Simulation summary

At the DFT (r2SCAN) level, Be3SiO5 (space group #4) shows a decomposition energy (negative if stable) of 67 meV/atom.
According to r2SCAN+rVV10, ScTaO3S (space group #2) has a decomposition energy (negative if stable) of 61 meV/atom.